We ran r²SCAN on Al5P2AsSb2 (R3m) (-3% biaxial strain in the (0001) plane) (remark: without LO-TO splitting) and found that its highest zone-center phonon is 459 cm⁻¹.